DFT results

When Ba₂Al₂Se₅ (space group Pbca) is calculated with r2SCAN+rVV10, the density is 4.67 g/cm³, the energy relative to the most stable decomposition products is 5 meV/atom and the crystal binding energy relative to isolated atoms is 4.54 eV atom⁻¹.
When PdGeO₃ (space group Pmma) is calculated with r2SCAN, the density is 5.81 g/cm³ and the crystal binding energy relative to isolated atoms is 4.48 eV atom⁻¹.
We ran r2SCAN+rVV10 on GaBi₂Te (space group P4/mmm) and found that its density is 8.42 g/cm³, its energy relative to the most stable decomposition products is 208 meV/atom, its crystal binding energy relative to isolated atoms is 2.66 eV atom⁻¹ and its DOS at EF is 0.59 per eV per atom.
We ran r2SCAN on Sc₂TeSe (space group R3̄m) and found that its density is 5.39 g/cm³, its energy relative to the most stable decomposition products is 58 meV/atom, its crystal binding energy relative to isolated atoms is 4.77 eV atom⁻¹ and its DOS at EF is 0.56 per eV per atom.
We ran HSEsol on CrCu3Si8P12 (space group P1) and found that its density is 3.25 g/cm³ and its energy relative to the most stable decomposition products is 35 meV/atom.
When NbCo₅ (space group F4̄3m) is calculated with r2SCAN, the density is 8.94 g/cm³, the crystal binding energy relative to isolated atoms is 5.01 eV atom⁻¹ and the DOS at EF is 0.93 per eV per atom.
We ran r2SCAN on Sr₂Pd₄Bi₃As (space group P4̄m2) and found that its density is 8.92 g/cm³.
When Co₆GeSi (space group P6̄m2) is calculated with r2SCAN, the density is 8.64 g/cm³, the energy relative to the most stable decomposition products is 113 meV/atom, the crystal binding energy relative to isolated atoms is 4.65 eV atom⁻¹ and the DOS at EF is 0.67 per eV per atom.